{"formula": "barium zinc germanide (BaZnGe)", "sg": "P6₃/mmc", "xc": "r2SCAN meta-GGA", "spectral width of the hyperbolic regime [eV]": 0.00, "mean ε2 over 800–2500 nm (interband only, no Drude term)": 14}
{"formula": "Ca-La-Zn compound Ca₂LaZn₃", "sg": "Cmmm", "xc": "r2SCAN meta-GGA", "spectral width of the hyperbolic regime [eV]": 0.00, "mean ε2 over 800–2500 nm (interband only, no Drude term)": 35}
{"formula": "Ca-Pt-Ga compound Ca₂PtGa₃", "sg": "P6₃/mmc", "xc": "r2SCAN meta-GGA", "spectral width of the hyperbolic regime [eV]": 0.00, "mean ε2 over 800–2500 nm (interband only, no Drude term)": 27}
{"formula": "Y-Pt-Cu compound YPtCu", "sg": "Cmcm", "xc": "r2SCAN meta-GGA", "spectral width of the hyperbolic regime [eV]": 0.00, "mean ε2 over 800–2500 nm (interband only, no Drude term)": 42}
{"formula": "Mg4Pd3Ag", "sg": "R-3m", "xc": "r2SCAN meta-GGA", "spectral width of the hyperbolic regime [eV]": 0.00, "mean ε2 over 800–2500 nm (interband only, no Drude term)": 7.6}
{"formula": "Ba-Pd-Pt compound BaPd₄Pt", "sg": "Cmmm", "xc": "r2SCAN meta-GGA", "spectral width of the hyperbolic regime [eV]": 0.00, "mean ε2 over 800–2500 nm (interband only, no Drude term)": 32}
{"formula": "nickel platinum gallium silicide (Ni₅Pt₂GaSi₂)", "sg": "P4/mbm", "xc": "r2SCAN meta-GGA", "spectral width of the hyperbolic regime [eV]": 0.00, "mean ε2 over 800–2500 nm (interband only, no Drude term)": 52}
{"formula": "gold zinc antimonide (Au₂ZnSb)", "sg": "R3̄m", "xc": "r2SCAN meta-GGA", "spectral width of the hyperbolic regime [eV]": 0.00, "mean ε2 over 800–2500 nm (interband only, no Drude term)": 46}
{"formula": "Y-Sc-Cu compound YScCu₃", "sg": "Cmcm", "xc": "r2SCAN meta-GGA", "spectral width of the hyperbolic regime [eV]": 0.00, "mean ε2 over 800–2500 nm (interband only, no Drude term)": 51}
{"formula": "Mg-Ni-Cu compound Mg₃Ni₂Cu", "sg": "Cmmm", "xc": "r2SCAN meta-GGA", "spectral width of the hyperbolic regime [eV]": 0.00, "mean ε2 over 800–2500 nm (interband only, no Drude term)": 24}
{"formula": "TaNb4In", "sg": "C2/m", "xc": "r2SCAN meta-GGA", "spectral width of the hyperbolic regime [eV]": 0.00, "mean ε2 over 800–2500 nm (interband only, no Drude term)": 53}
{"formula": "Sn₂PSe", "sg": "R3̄m", "xc": "r2SCAN meta-GGA", "spectral width of the hyperbolic regime [eV]": 0.00, "mean ε2 over 800–2500 nm (interband only, no Drude term)": 4.0}
{"formula": "Y6Pd2Au", "sg": "Immm", "xc": "r2SCAN meta-GGA", "spectral width of the hyperbolic regime [eV]": 0.00, "mean ε2 over 800–2500 nm (interband only, no Drude term)": 39}
{"formula": "Pd-Ga-Sn compound PdGa₂Sn", "sg": "P2₁/m", "xc": "r2SCAN meta-GGA", "spectral width of the hyperbolic regime [eV]": 0.00, "mean ε2 over 800–2500 nm (interband only, no Drude term)": 54}
{"formula": "Ca-Au-Ga compound CaAu₂Ga₃", "sg": "C2/m", "xc": "r2SCAN meta-GGA", "spectral width of the hyperbolic regime [eV]": 0.00, "mean ε2 over 800–2500 nm (interband only, no Drude term)": 53}
{"formula": "titanium bismuth sulfide (Ti₂BiS)", "sg": "R3̄m", "xc": "r2SCAN meta-GGA", "spectral width of the hyperbolic regime [eV]": 0.00, "mean ε2 over 800–2500 nm (interband only, no Drude term)": 39}
{"formula": "Mg3ZnBi", "sg": "P21/m", "xc": "r2SCAN meta-GGA", "spectral width of the hyperbolic regime [eV]": 0.00, "mean ε2 over 800–2500 nm (interband only, no Drude term)": 35}
{"formula": "Ni-Zn-Sn compound Ni₃Zn₂Sn₂", "sg": "R3m", "xc": "r2SCAN meta-GGA", "spectral width of the hyperbolic regime [eV]": 0.00, "mean ε2 over 800–2500 nm (interband only, no Drude term)": 23}
{"formula": "Ni-In-Ga compound Ni₂In₂Ga", "sg": "Immm", "xc": "r2SCAN meta-GGA", "spectral width of the hyperbolic regime [eV]": 0.00, "mean ε2 over 800–2500 nm (interband only, no Drude term)": 16}
{"formula": "Sr-Mg-Ag compound Sr₄Mg₃Ag", "sg": "P4/mmm", "xc": "r2SCAN meta-GGA", "spectral width of the hyperbolic regime [eV]": 0.00, "mean ε2 over 800–2500 nm (interband only, no Drude term)": 16}
{"formula": "BaRhPdSn2", "sg": "P4/nmm", "xc": "r2SCAN meta-GGA", "spectral width of the hyperbolic regime [eV]": 0.00, "mean ε2 over 800–2500 nm (interband only, no Drude term)": 35}
{"formula": "La2Ir4CuSn3", "sg": "P-4m2", "xc": "r2SCAN meta-GGA", "spectral width of the hyperbolic regime [eV]": 0.00, "mean ε2 over 800–2500 nm (interband only, no Drude term)": 33}
{"formula": "PtTe₂ (platinum ditelluride)", "sg": "Cmcm", "xc": "r2SCAN+rVV10", "spectral width of the hyperbolic regime [eV]": 0.67, "mean ε2 over 800–2500 nm (interband only, no Drude term)": 28}
{"formula": "rhombohedral trinickel diselenide", "xc": "r2SCAN meta-GGA", "spectral width of the hyperbolic regime [eV]": 0.00, "mean ε2 over 800–2500 nm (interband only, no Drude term)": 45}
{"formula": "Sr2Cu3AuAl4", "sg": "P-4m2", "xc": "r2SCAN meta-GGA", "spectral width of the hyperbolic regime [eV]": 0.00, "mean ε2 over 800–2500 nm (interband only, no Drude term)": 35}
{"formula": "Ca-In-Ga-Sn compound CaInGaSn", "sg": "Pmmm", "xc": "r2SCAN meta-GGA", "spectral width of the hyperbolic regime [eV]": 0.00, "mean ε2 over 800–2500 nm (interband only, no Drude term)": 48}
{"formula": "Ir-Pd-Al compound IrPd₂Al₈", "sg": "C2/m", "xc": "r2SCAN meta-GGA", "spectral width of the hyperbolic regime [eV]": 0.00, "mean ε2 over 800–2500 nm (interband only, no Drude term)": 34}
{"formula": "Sc-Zr-Co compound ScZr₂Co₂", "sg": "P4/mbm", "xc": "r2SCAN meta-GGA", "spectral width of the hyperbolic regime [eV]": 0.00, "mean ε2 over 800–2500 nm (interband only, no Drude term)": 44}
{"formula": "Hf₄SnC₂Bi", "sg": "P6̄m2", "xc": "r2SCAN meta-GGA", "spectral width of the hyperbolic regime [eV]": 0.00, "mean ε2 over 800–2500 nm (interband only, no Drude term)": 29}
{"formula": "dysprosium rhodium silicide (DyRh₂Si₂)", "sg": "I4/mmm", "xc": "r2SCAN meta-GGA", "spectral width of the hyperbolic regime [eV]": 0.00, "mean ε2 over 800–2500 nm (interband only, no Drude term)": 32}
{"formula": "AlB2-type LuB2", "sg": "P6/mmm", "xc": "r2SCAN meta-GGA", "spectral width of the hyperbolic regime [eV]": 0.00, "mean ε2 over 800–2500 nm (interband only, no Drude term)": 0.83}
{"formula": "Ta-Mo-Mn compound Ta₅Mo₄Mn", "sg": "P4/mmm", "xc": "r2SCAN meta-GGA", "spectral width of the hyperbolic regime [eV]": 0.00, "mean ε2 over 800–2500 nm (interband only, no Drude term)": 35}